Computed values

Compound & Space group & Theory & Calculated band gap E$_{g}$ [eV] \\
\hline
Zr$_{5}$HfS$_{6}$ & P$\bar{6}$2m, No. 189 & r2SCAN+D3(BJ) & 0.00 \\
Bi$_{2}$HoO$_{4}$Cl & P4/mmm, No. 123 & hybrid DFT (HSE06) & 2.43 \\